Computed values

| crystal | symmetry | functional | result |
|---|---|---|---|
| columbium | P63/mmc | r2SCAN | cell volume V (12 atoms) 224.8 Å³ |
| KAgO2 | C2/c | r²SCAN+D3(BJ) | cell volume V 306.1 Å³; number of formula units Z 4; volume per atom 19.13 Å³ |
| EuZnGeS4 | Fddd | RPBE | unit cell volume (224 atoms) 5510 Å³ |
| Nb3HfO8 | Cmmm | PBEsol | unit cell volume 286.0 Å³; number of atoms in the cell 24 |
| CoPtPdMn | Pmmm | PBE | volume of the unit cell (Z = 1) 55.65 Å³; volume per atom 13.91 Å³ |
| LaAcTc2O10 | P-4m2 | r2SCAN | volume of the conventional unit cell 249.9 Å³; number of formula units Z 1 |
| CaBiO2I | I4mm | r2SCAN | conventional cell volume (Z = 2) 215.4 Å³ |
| RbO4I | F-43m | PBE+D3 | unit cell volume 577.2 Å³; number of atoms in the cell 24 |
| K2Bi2Ta2WO12 | Ama2 | r2SCAN | unit cell volume (76 atoms) 1018 Å³ |
| K4Ge9O20 | I41/a | r2SCAN | conventional cell volume 1877 Å³; number of atoms in the cell 132 |
| GaPbTe | R-3m | rev-vdW-DF2 | volume of the unit cell (hexagonal axes, Z = 6) 579.5 Å³ |
| Co10AlB3 | Fm-3m | r2SCAN | unit cell volume 1107 Å³; number of formula units Z 8; volume per atom 9.880 Å³ |
| CrCoNi2 | Pmmn | r2SCAN | cell volume 87.92 Å³; number of atoms in the cell 8; volume per atom 10.99 Å³ |
| Sr2Mg2ON2 | R-3m | r2SCAN | volume of the unit cell (hexagonal axes) 317.9 Å³; number of formula units Z 3; volume per atom 15.14 Å³ |
| Sc8S5O7 | C2 | r2SCAN | unit cell volume 648.6 Å³; number of atoms in the cell 40; volume per atom 16.21 Å³ |
| ScMo2AlIn3 | Fmm2 | PBEsol | conventional cell volume 525.3 Å³; number of formula units Z 4; volume per atom 18.76 Å³ |
| platinum digermanide | Pnnm | HSE12 | unit cell volume (Z = 2) 104.5 Å³ |
| Cd5Se2Te3 | Imm2 | HSE06 | unit cell volume 653.4 Å³; number of formula units Z 2; volume per atom 32.67 Å³ |
| Ti2NbVO8 | P2/m | r2SCAN | conventional cell volume (Z = 1) 129.9 Å³ |
| Ba2MgF6 | Fm-3m | r²SCAN0 | unit-cell volume (Z = 4) 524.9 Å³; volume per atom 14.58 Å³ |
| Mn2FeSn3 | Cmmm | PBEsol | cell volume V 210.8 Å³; number of formula units Z 2 |
| Sc4AsTe3Se | Cm | PET-OMAD-S (machine-learned potential) | unit cell volume (Z = 2) 443.8 Å³ |
| Lu3Zr4Pd8 | I4/mmm | r2SCAN | volume of the unit cell 568.2 Å³; number of formula units Z 2; volume per atom 18.94 Å³ |
| SrPd2B2 | Fddd | PBEsol | unit cell volume (40 atoms) 625.9 Å³ |
| MgAgCuIn | F-43m | PET-OMat-S (machine-learned potential) | unit cell volume 282.9 Å³; number of formula units Z 4 |
| Ba6CaI2F12 | P-6 | r2SCAN | cell volume V 420.0 Å³; number of atoms in the cell 21 |
| Pb2HfTiO6 | Pmm2 | r²SCAN+rVV10 | unit cell volume 134.1 Å³; number of atoms in the cell 10 |
| InScO3 | R3c | MACE-MPA-0 (machine-learned potential) | volume of the unit cell (hexagonal axes, 30 atoms) 378.7 Å³ |
| NdCuAl3 | I4mm | r2SCAN | cell volume 188.6 Å³; number of atoms in the cell 10 |
| HfZrMoN3 | P-3m1 | PBEsol | unit cell volume (12 atoms) 131.7 Å³ |
| Pb6S5 | C2/m | HSE06 | unit cell volume 610.9 Å³; number of atoms in the cell 22 |
| BC8 carbon | - | PBEsol | unit cell volume (16 atoms) 87.84 Å³ |